Computed values

NaK$_{4}$F$_{5}$ (space group R$\bar{3}$m) was studied in DFT-r2SCAN, where its main component V$_{zz}$ of the EFG tensor at Na equals 0.98 ×10²¹ V/m², its (V$_{xx}$ − V$_{yy}$)/V$_{zz}$ at the Na site equals 0.00, its abs(C$_{Q}$) for Na equals 2.47 MHz and its highest pure quadrupole resonance frequency of sodium equals 1.23 MHz. ScY$_{3}$La$_{4}$Se$_{8}$ (space group R$\bar{3}$m) was studied in r2SCAN+rVV10, where its main component V$_{zz}$ of the EFG tensor at Y equals 0.34 ×10²¹ V/m², its (V$_{xx}$ − V$_{yy}$)/V$_{zz}$ at the Y site equals 0.52, its main component V$_{zz}$ of the EFG tensor at Sc equals -0.15 ×10²¹ V/m², its (V$_{xx}$ − V$_{yy}$)/V$_{zz}$ at the Sc site equals 0.00, its abs(C$_{Q}$) for Sc equals 0.817 MHz and its highest pure quadrupole resonance frequency of scandium equals 0.175 MHz. Co$_{2}$VTi (space group P4/mmm) was studied in DFT-r2SCAN, where its main component V$_{zz}$ of the EFG tensor at Ti equals -0.92 ×10²¹ V/m², its (V$_{xx}$ − V$_{yy}$)/V$_{zz}$ at the Ti site equals 0.00, its abs(C$_{Q}$) for Ti equals 5.51 MHz, its highest pure quadrupole resonance frequency of titanium equals 1.18 MHz, its main component V$_{zz}$ of the EFG tensor at V equals 0.26 ×10²¹ V/m² and its (V$_{xx}$ − V$_{yy}$)/V$_{zz}$ at the V site equals 0.00. Rb3UNp3S8 (space group R-3m) was studied in r2SCAN+rVV10, where its main component V$_{zz}$ of the EFG tensor at Rb equals -5.37 ×10²¹ V/m², its (V$_{xx}$ − V$_{yy}$)/V$_{zz}$ at the Rb site equals 0.39, its abs(C$_{Q}$) for Rb equals 17.3 MHz and its highest pure quadrupole resonance frequency of rubidium equals 8.89 MHz. SnPdSrGe$_{2}$ (space group I4mm) was studied in DFT-r2SCAN, where its main component V$_{zz}$ of the EFG tensor at Sr equals 0.88 ×10²¹ V/m², its (V$_{xx}$ − V$_{yy}$)/V$_{zz}$ at the Sr site equals 0.00, its abs(C$_{Q}$) for Sr equals 6.46 MHz, its highest pure quadrupole resonance frequency of strontium equals 1.08 MHz, its main component V$_{zz}$ of the EFG tensor at Pd equals -0.85 ×10²¹ V/m² and its (V$_{xx}$ − V$_{yy}$)/V$_{zz}$ at the Pd site equals 0.00. InCd$_{2}$NaTe$_{4}$ (space group I$\bar{4}$2m) was studied in r2SCAN+rVV10, where its main component V$_{zz}$ of the EFG tensor at Na equals 0.33 ×10²¹ V/m², its (V$_{xx}$ − V$_{yy}$)/V$_{zz}$ at the Na site equals 0.00, its abs(C$_{Q}$) for Na equals 0.835 MHz, its highest pure quadrupole resonance frequency of sodium equals 0.418 MHz, its main component V$_{zz}$ of the EFG tensor at Cd equals 2.44 ×10²¹ V/m² and its (V$_{xx}$ − V$_{yy}$)/V$_{zz}$ at the Cd site equals 0.00. Within DFT-r2SCAN, Cu$_{6}$PdMn (space group P$\bar{6}$m2) is found to have a main component V$_{zz}$ of the EFG tensor at Mn of -0.23 ×10²¹ V/m², a (V$_{xx}$ − V$_{yy}$)/V$_{zz}$ at the Mn site of 0.00, an abs(C$_{Q}$) for Mn of 1.83 MHz, a highest pure quadrupole resonance frequency of manganese of 0.549 MHz, a main component V$_{zz}$ of the EFG tensor at Pd of 1.81 ×10²¹ V/m² and a (V$_{xx}$ − V$_{yy}$)/V$_{zz}$ at the Pd site of 0.00. CuRhCa$_{2}$ (space group Amm2) was studied in DFT-r2SCAN, where its main component V$_{zz}$ of the EFG tensor at Rh equals 2.28 ×10²¹ V/m², its (V$_{xx}$ − V$_{yy}$)/V$_{zz}$ at the Rh site equals 0.22, its main component V$_{zz}$ of the EFG tensor at Cu equals -4.28 ×10²¹ V/m², its (V$_{xx}$ − V$_{yy}$)/V$_{zz}$ at the Cu site equals 0.73, its abs(C$_{Q}$) for Cu equals 22.8 MHz and its highest pure quadrupole resonance frequency of copper equals 12.3 MHz. MnCo$_{2}$Na$_{2}$O$_{6}$ (space group C2/m) was studied in r2SCAN+U, where its main component V$_{zz}$ of the EFG tensor at Na equals -1.41 ×10²¹ V/m², its (V$_{xx}$ − V$_{yy}$)/V$_{zz}$ at the Na site equals 0.20, its abs(C$_{Q}$) for Na equals 3.53 MHz, its highest pure quadrupole resonance frequency of sodium equals 1.78 MHz, its main component V$_{zz}$ of the EFG tensor at Co equals -1.31 ×10²¹ V/m² and its (V$_{xx}$ − V$_{yy}$)/V$_{zz}$ at the Co site equals 0.80. Within DFT-r2SCAN, PdNi$_{4}$Ta (space group F$\bar{4}$3m) is found to have a main component V$_{zz}$ of the EFG tensor at Ta of 0.00 ×10²¹ V/m², a main component V$_{zz}$ of the EFG tensor at Ni of -0.91 ×10²¹ V/m², a (V$_{xx}$ − V$_{yy}$)/V$_{zz}$ at the Ni site of 0.00, an abs(C$_{Q}$) for Ni of 3.58 MHz, a highest pure quadrupole resonance frequency of nickel of 1.79 MHz and a main component V$_{zz}$ of the EFG tensor at Pd of 0.00 ×10²¹ V/m². V$_{2}$ZrBaO$_{8}$ (space group P$\bar{3}$m1) was studied in DFT-r2SCAN, where its main component V$_{zz}$ of the EFG tensor at Ba equals -15.2 ×10²¹ V/m², its (V$_{xx}$ − V$_{yy}$)/V$_{zz}$ at the Ba site equals 0.00, its abs(C$_{Q}$) for Ba equals 86.7 MHz, its highest pure quadrupole resonance frequency of barium equals 43.4 MHz, its main component V$_{zz}$ of the EFG tensor at Zr equals -7.49 ×10²¹ V/m² and its (V$_{xx}$ − V$_{yy}$)/V$_{zz}$ at the Zr site equals 0.00. GaLaPoO$_{6}$ (space group P$\bar{3}$1c) was studied in DFT-r2SCAN, where its main component V$_{zz}$ of the EFG tensor at La equals -8.99 ×10²¹ V/m², its (V$_{xx}$ − V$_{yy}$)/V$_{zz}$ at the La site equals 0.00, its abs(C$_{Q}$) for La equals 44.8 MHz, its highest pure quadrupole resonance frequency of lanthanum equals 9.60 MHz, its main component V$_{zz}$ of the EFG tensor at Ga equals 0.90 ×10²¹ V/m² and its (V$_{xx}$ − V$_{yy}$)/V$_{zz}$ at the Ga site equals 0.00. Within r2SCAN+rVV10, Bi$_{4}$Ba$_{8}$H$_{2}$O (space group I4/mmm) is found to have a main component V$_{zz}$ of the EFG tensor at O of 5.75 ×10²¹ V/m², a (V$_{xx}$ − V$_{yy}$)/V$_{zz}$ at the O site of 0.00, an abs(C$_{Q}$) for O of 3.56 MHz, a highest pure quadrupole resonance frequency of oxygen of 1.07 MHz, a main component V$_{zz}$ of the EFG tensor at H of -0.046 ×10²¹ V/m² and a (V$_{xx}$ − V$_{yy}$)/V$_{zz}$ at the H site of 0.00. Within r2SCAN+rVV10, ThSrBr$_{6}$ (space group Pmma) is found to have a main component V$_{zz}$ of the EFG tensor at Sr of 2.51 ×10²¹ V/m², a (V$_{xx}$ − V$_{yy}$)/V$_{zz}$ at the Sr site of 0.40, an abs(C$_{Q}$) for Sr of 18.5 MHz, a highest pure quadrupole resonance frequency of strontium of 3.04 MHz, a main component V$_{zz}$ of the EFG tensor at Th of 15.3 ×10²¹ V/m² and a (V$_{xx}$ − V$_{yy}$)/V$_{zz}$ at the Th site of 0.63. NiNbP$_{2}$ (space group Pnma) was studied in DFT-r2SCAN, where its main component V$_{zz}$ of the EFG tensor at Nb equals -2.13 ×10²¹ V/m², its (V$_{xx}$ − V$_{yy}$)/V$_{zz}$ at the Nb site equals 0.87, its abs(C$_{Q}$) for Nb equals 16.5 MHz, its highest pure quadrupole resonance frequency of niobium equals 2.57 MHz, its main component V$_{zz}$ of the EFG tensor at Ni equals -2.68 ×10²¹ V/m² and its (V$_{xx}$ − V$_{yy}$)/V$_{zz}$ at the Ni site equals 0.67. ZrCoPt2 (space group P4/mmm) was studied in DFT-r2SCAN, where its main component V$_{zz}$ of the EFG tensor at Zr equals -2.49 ×10²¹ V/m², its (V$_{xx}$ − V$_{yy}$)/V$_{zz}$ at the Zr site equals 0.00, its abs(C$_{Q}$) for Zr equals 10.6 MHz, its highest pure quadrupole resonance frequency of zirconium equals 3.19 MHz, its main component V$_{zz}$ of the EFG tensor at Co equals 3.85 ×10²¹ V/m² and its (V$_{xx}$ − V$_{yy}$)/V$_{zz}$ at the Co site equals 0.00. Cu$_{10}$Ni$_{2}$Y (space group Fmmm) was studied in DFT-r2SCAN, where its main component V$_{zz}$ of the EFG tensor at Y equals -1.45 ×10²¹ V/m², its (V$_{xx}$ − V$_{yy}$)/V$_{zz}$ at the Y site equals 0.19, its main component V$_{zz}$ of the EFG tensor at Ni equals -2.65 ×10²¹ V/m², its (V$_{xx}$ − V$_{yy}$)/V$_{zz}$ at the Ni site equals 0.94, its abs(C$_{Q}$) for Ni equals 10.4 MHz and its highest pure quadrupole resonance frequency of nickel equals 5.90 MHz. CrSc$_{2}$F$_{8}$ (space group C2/m) was studied in r2SCAN+U, where its main component V$_{zz}$ of the EFG tensor at Sc equals -3.06 ×10²¹ V/m², its (V$_{xx}$ − V$_{yy}$)/V$_{zz}$ at the Sc site equals 0.47, its abs(C$_{Q}$) for Sc equals 16.3 MHz, its highest pure quadrupole resonance frequency of scandium equals 3.41 MHz, its main component V$_{zz}$ of the EFG tensor at Cr equals 6.20 ×10²¹ V/m² and its (V$_{xx}$ − V$_{yy}$)/V$_{zz}$ at the Cr site equals 0.31. Sn$_{2}$V$_{3}$Ta$_{3}$ (space group R32) was studied in DFT-r2SCAN, where its main component V$_{zz}$ of the EFG tensor at Ta equals -4.64 ×10²¹ V/m², its (V$_{xx}$ − V$_{yy}$)/V$_{zz}$ at the Ta site equals 0.34, its abs(C$_{Q}$) for Ta equals 356 MHz, its highest pure quadrupole resonance frequency of tantalum equals 75.3 MHz, its main component V$_{zz}$ of the EFG tensor at V equals -3.03 ×10²¹ V/m² and its (V$_{xx}$ − V$_{yy}$)/V$_{zz}$ at the V site equals 0.29. Eu$_{2}$GeSe$_{4}$ (space group P2$_{1}$) was studied in r2SCAN+rVV10, where its main component V$_{zz}$ of the EFG tensor at Ge equals -1.30 ×10²¹ V/m², its (V$_{xx}$ − V$_{yy}$)/V$_{zz}$ at the Ge site equals 0.31, its abs(C$_{Q}$) for Ge equals 6.14 MHz and its highest pure quadrupole resonance frequency of germanium equals 1.02 MHz. Ba2La3Si7 (space group P-62m) was studied in DFT-r2SCAN, where its main component V$_{zz}$ of the EFG tensor at Ba equals -1.17 ×10²¹ V/m², its (V$_{xx}$ − V$_{yy}$)/V$_{zz}$ at the Ba site equals 0.00, its abs(C$_{Q}$) for Ba equals 6.66 MHz, its highest pure quadrupole resonance frequency of barium equals 3.33 MHz, its main component V$_{zz}$ of the EFG tensor at La equals -2.01 ×10²¹ V/m² and its (V$_{xx}$ − V$_{yy}$)/V$_{zz}$ at the La site equals 0.43. ZnMn$_{8}$Ta$_{3}$ (space group P3m1) was studied in DFT-r2SCAN, where its main component V$_{zz}$ of the EFG tensor at Zn equals 1.42 ×10²¹ V/m², its (V$_{xx}$ − V$_{yy}$)/V$_{zz}$ at the Zn site equals 0.71, its abs(C$_{Q}$) for Zn equals 4.20 MHz and its highest pure quadrupole resonance frequency of zinc equals 1.17 MHz. Within DFT-r2SCAN, AgMgF6 (space group P-31c) is found to have a main component V$_{zz}$ of the EFG tensor at F of 25.1 ×10²¹ V/m² and a (V$_{xx}$ − V$_{yy}$)/V$_{zz}$ at the F site of 0.12. Within DFT-r2SCAN, Sc3Ru2PtGa3 (space group P-62m) is found to have a main component V$_{zz}$ of the EFG tensor at Sc of 1.28 ×10²¹ V/m², a (V$_{xx}$ − V$_{yy}$)/V$_{zz}$ at the Sc site of 0.27, an abs(C$_{Q}$) for Sc of 6.80 MHz, a highest pure quadrupole resonance frequency of scandium of 1.45 MHz, a main component V$_{zz}$ of the EFG tensor at Ru of 6.09 ×10²¹ V/m² and a (V$_{xx}$ − V$_{yy}$)/V$_{zz}$ at the Ru site of 0.00. Ti5NbSn2 (space group I4/mmm) was studied in DFT-r2SCAN, where its main component V$_{zz}$ of the EFG tensor at Nb equals 7.37 ×10²¹ V/m², its (V$_{xx}$ − V$_{yy}$)/V$_{zz}$ at the Nb site equals 0.01, its abs(C$_{Q}$) for Nb equals 57.0 MHz, its highest pure quadrupole resonance frequency of niobium equals 9.50 MHz, its main component V$_{zz}$ of the EFG tensor at Sn equals -10.3 ×10²¹ V/m² and its (V$_{xx}$ − V$_{yy}$)/V$_{zz}$ at the Sn site equals 0.07. Within r2SCAN+rVV10, AgTe2Se (space group R3m) is found to have a main component V$_{zz}$ of the EFG tensor at Ag of 1.86 ×10²¹ V/m², a (V$_{xx}$ − V$_{yy}$)/V$_{zz}$ at the Ag site of 0.00, a main component V$_{zz}$ of the EFG tensor at Se of 2.67 ×10²¹ V/m² and a (V$_{xx}$ − V$_{yy}$)/V$_{zz}$ at the Se site of 0.00. Within DFT-r2SCAN, Ag$_{5}$S$_{2}$F$_{2}$ (space group C2/m) is found to have a main component V$_{zz}$ of the EFG tensor at S of 4.62 ×10²¹ V/m², a (V$_{xx}$ − V$_{yy}$)/V$_{zz}$ at the S site of 0.34, an abs(C$_{Q}$) for S of 7.75 MHz, a highest pure quadrupole resonance frequency of sulfur of 3.95 MHz, a main component V$_{zz}$ of the EFG tensor at F of 5.86 ×10²¹ V/m² and a (V$_{xx}$ − V$_{yy}$)/V$_{zz}$ at the F site of 0.24. Within DFT-r2SCAN, Co2Zn11 (space group I-43m) is found to have a main component V$_{zz}$ of the EFG tensor at Co of -4.22 ×10²¹ V/m², a (V$_{xx}$ − V$_{yy}$)/V$_{zz}$ at the Co site of 0.00, an abs(C$_{Q}$) for Co of 42.8 MHz and a highest pure quadrupole resonance frequency of cobalt of 9.18 MHz. Within r2SCAN+rVV10, UPbSr$_{2}$S$_{6}$ (space group R3) is found to have a main component V$_{zz}$ of the EFG tensor at Pb of 2.54 ×10²¹ V/m² and a (V$_{xx}$ − V$_{yy}$)/V$_{zz}$ at the Pb site of 0.00. Within r2SCAN+U+rVV10, TiNa$_{6}$Br$_{8}$ (space group R$\bar{3}$m) is found to have a main component V$_{zz}$ of the EFG tensor at Ti of 4.37 ×10²¹ V/m², a (V$_{xx}$ − V$_{yy}$)/V$_{zz}$ at the Ti site of 0.00, an abs(C$_{Q}$) for Ti of 26.1 MHz and a highest pure quadrupole resonance frequency of titanium of 5.59 MHz. GaIr$_{3}$Hf$_{3}$Ge$_{2}$ (space group P$\bar{6}$2m) was studied in DFT-r2SCAN, where its main component V$_{zz}$ of the EFG tensor at Ga equals -7.90 ×10²¹ V/m² and its (V$_{xx}$ − V$_{yy}$)/V$_{zz}$ at the Ga site equals 0.00. Within DFT-r2SCAN, SiO2 (space group C2221) is found to have a main component V$_{zz}$ of the EFG tensor at Si of 0.34 ×10²¹ V/m² and a (V$_{xx}$ − V$_{yy}$)/V$_{zz}$ at the Si site of 0.38.